PET-OMat-S (machine-learned potential) predicts that InBN₂ [P3̄m1] has a unit cell volume of 108.6 Å³ and a number of formula units Z of 2.
PBE gives Cs₂AgSbBr₆ double perovskite a conventional cell volume (40 atoms) of 1485 Å³.